We ran r2SCAN+rVV10 on SrHg2O2 (#12) and found that its mass density is 8.23 g cm⁻³ and its atomisation energy per atom is 3.29 eV atom⁻¹.